Computed values

[PBE] TlHg3O2F3 (#8): total magnetic moment per atom = 0.0 Bohr magnetons per atom
[r2SCAN] platinum cadmium silicide Pt4Cd2Si (#123): total magnetic moment per atom = 0.0 Bohr magnetons per atom
[r2SCAN] strontium calcium nitride SrCa2N2 (#12): total magnetic moment per atom = 0.0 Bohr magnetons per atom
[r2SCAN+rVV10] Tl3BiCu2Te4 (C2/m): total magnetic moment per atom = 0.0 Bohr magnetons per atom
[r2SCAN] RbBiP2O7 (P1): total magnetic moment per atom = 0.0 Bohr magnetons per atom
[r2SCAN+rVV10] NaCu2NbS4 (Ama2): total magnetic moment per atom = 0.0 Bohr magnetons per atom
[r2SCAN+rVV10] cesium rubidium protactinium sulfide CsRbPa2S6 (#225): total magnetic moment per atom = 0.0 Bohr magnetons per atom
[r2SCAN+rVV10] Ba6N2Te3 (R-3c): total magnetic moment per atom = 0.0 Bohr magnetons per atom